Calculated properties

[r2SCAN] MgScAlO4 [R3m], (11-23) surface: surface energy per unit area = 1.7 J/m²
[HSE06] copper aluminium diselenide (CuAlSe2) [R3m, No. 160], (11-20) surface plane, film 5.9 angstroms in thickness (remark: doubtful: it includes the strain energy of another functional's geometry): surface energy per unit area = 0.3 J/m²
[r2SCAN] neodymium chromate(V) (NdCrO4) [I41/amd, No. 141], (100) surface plane: surface energy per unit area = 0.6 J/m²
[r2SCAN] (010) Cd5O6Zn surface [C2/m, No. 12], film 9.8 angstroms in thickness: surface energy per unit area = 1.4 J/m²
[r2SCAN] (100) sulvanite-type Cu3NbTe4 surface (remark: may be polar): surface energy per unit area = 0.5 J/m²
[r2SCAN] LuAM (Lu4Al2O9) [P21/c, No. 14], (011) surface plane: surface energy per unit area = 1.5 J/m²
[HSE06] (001) BaS4Ti surface [C2/c, No. 15], film 5.6 angstroms in thickness: surface energy per unit area = 0.2 J/m²
[r2SCAN] (101) Ca3O7Zr2 surface [I4/mmm, No. 139] (remark: perhaps lowered by a distortion): surface energy per unit area = 0.7 J/m²
[r2SCAN] scandium orthoaluminate (ScAlO3) [Cmcm, No. 63], (130) surface plane: surface energy per unit area = 1.4 J/m²
[HSE06] (100) GePt2SrZn surface [I-4m2, No. 119], film 8.7 angstroms in thickness (remark: doubtful: it includes the strain energy of another functional's geometry): surface energy per unit area = 1.0 J/m²
[r2SCAN] wurtzite MgSe [P63mc], (11-20) surface: surface energy per unit area = 0.5 J/m²
[r2SCAN] (100) Be2N3P surface [Cmc21, No. 36]: surface energy per unit area = 1.7 J/m²